LuBi2O4I (space group P4/mmm, #123) by optB86b-vdW -> volume of the conventional unit cell 144.8 Å³, number of formula units Z 1
TiSi15C16 (space group P3m1, #156) by DFT (r2SCAN) -> volume of the conventional unit cell (32 atoms) 336.3 Å³, volume per atom 10.51 Å³
Fe2Co2Pt5Au3 (space group Cm, #8) by DFT (PBEsol) -> volume of the conventional unit cell (24 atoms) 344.9 Å³
Lu4NO3 (space group Pm-3m, #221) by DFT (PBEsol) -> volume of the conventional unit cell (Z = 1) 100.9 Å³
Sc2Cu4Zn5 (space group Fmmm, #69) by DFT (r2SCAN) -> volume of the conventional unit cell (44 atoms) 671.4 Å³
Cu2O3 (space group R-3c, #167) by DFT (r2SCAN) -> volume of the conventional unit cell (hexagonal axes, Z = 6) 281.1 Å³
Sr2ZrHfO6 (space group I4/m) by DFT (PBEsol) -> volume of the conventional unit cell 272.0 Å³, number of atoms in the cell 20
Nd2YSbO7 (space group C2221, #20) by DFT (PBEsol) -> volume of the conventional unit cell 625.2 Å³, number of atoms in the cell 44
La2CuNi2 (space group Immm) by DFT (r2SCAN) -> volume of the conventional unit cell (Z = 2) 195.6 Å³, volume per atom 19.56 Å³
YFeRh4Ga2 (space group P4/mmm, #123) by DFT (r2SCAN) -> volume of the conventional unit cell (8 atoms) 119.3 Å³
La3PdPt2Sn3 (space group P-62m, #189) by DFT (r2SCAN) -> volume of the conventional unit cell 215.8 Å³, number of atoms in the cell 9
Ni2SiO5 (space group P-1, #2) by hybrid DFT (HSE06) -> volume of the conventional unit cell 307.5 Å³, number of atoms in the cell 32
Th2PdSi3 (space group Fmmm, #69) by DFT (r2SCAN) -> volume of the conventional unit cell (Z = 8) 1003 Å³, volume per atom 20.90 Å³
CrCu5 (space group Cmmm, #65) by DFT (PBEsol) (remark: doubtful: it relaxed to a cell whose proportions differ from the given one's by over 8%) -> volume of the conventional unit cell (12 atoms) 141.7 Å³, volume per atom 11.81 Å³
MgSc5Ni3Au3 (space group Imm2, #44) by PET-OMat-S (machine-learned potential) -> volume of the conventional unit cell (Z = 2) 424.4 Å³, volume per atom 17.68 Å³
BaZrPt4 (space group F-43m) by PET-OMat-S (machine-learned potential) -> volume of the conventional unit cell 472.1 Å³, number of formula units Z 4
MgYRh2SnSi (space group C2/m, #12) by DFT (PBEsol) -> volume of the conventional unit cell (24 atoms) 429.3 Å³, volume per atom 17.89 Å³
NiCu2Zn (space group P4/mmm) by DFT (r2SCAN) -> volume of the conventional unit cell (4 atoms) 46.00 Å³
Ag6AuIn (space group P-6m2) by DFT (r2SCAN) -> volume of the conventional unit cell (8 atoms) 142.4 Å³, volume per atom 17.80 Å³
Sc4RuIr3 (space group I4/mmm) by DFT (PBEsol) -> volume of the conventional unit cell (16 atoms) 257.3 Å³
CaFeSn (space group Imm2, #44) by DFT (PBE) -> volume of the conventional unit cell (Z = 12) 816.1 Å³, volume per atom 22.67 Å³
rock-salt GaN (space group Fm-3m, #225) by PET-OMAD-S (machine-learned potential) -> volume of the conventional unit cell 75.28 Å³, number of formula units Z 4
fluorite-type PtAl2 (space group Fm-3m, #225) by DFT-LDA -> volume of the conventional unit cell (12 atoms) 203.8 Å³
ScF3 (space group Pm-3m) by revTPSS -> volume of the conventional unit cell 66.56 Å³, number of formula units Z 1
Pt2S3Se (space group Cm) by HSE06+D3 -> volume of the conventional unit cell 229.5 Å³, number of formula units Z 2
Ge2SbInTe5 (space group P3m1) by r²SCAN+rVV10 -> volume of the conventional unit cell (18 atoms) 531.0 Å³
MgCo2Ga (space group P4/mmm, #123) by DFT (r2SCAN) -> volume of the conventional unit cell 52.32 Å³, number of atoms in the cell 4
HfRh (space group Pm-3m, #221) by rVV10 -> volume of the conventional unit cell 35.64 Å³, number of atoms in the cell 2
Bi5Sb7 (space group Cm, #8) by DFT (r2SCAN) -> volume of the conventional unit cell 815.4 Å³, number of atoms in the cell 24
Ge11C (space group C2, #5) by DFT (r2SCAN) -> volume of the conventional unit cell 461.1 Å³, number of atoms in the cell 24
Zr7Ta8VC16 (space group P-1, #2) by DFT (r2SCAN) -> volume of the conventional unit cell (32 atoms) 378.2 Å³
Fe4Pt2Pd2GaSi2Ge (space group I4mm, #107) by SevenNet-0 (machine-learned potential) -> volume of the conventional unit cell (24 atoms) 317.5 Å³